First-principles data

GaB4NP4 (R3m); r2SCAN; unit-cell volume (hexagonal axes): 359.7 Å³; number of formula units Z: 3
NaYbP2S6 (P-1); r2SCAN; cell volume V: 451.4 Å³; number of atoms in the cell: 20
TiTa2WS8 (P2/m); rVV10; volume of the conventional unit cell (Z = 1): 233.9 Å³
NbCu (P63/mmc); vdW-DF2; cell volume V (4 atoms): 70.72 Å³; volume per atom: 17.68 Å³